Formula  Symmetry  Theory  Result
Pt-In compound Pt7In  Fm-3m  DFT (PBEsol)  cell volume 494.6 Å³; number of atoms in the cell 32
Ta-Zn compound TaZn  Cmme  r2SCAN meta-GGA  cell volume (8 atoms) 128.6 Å³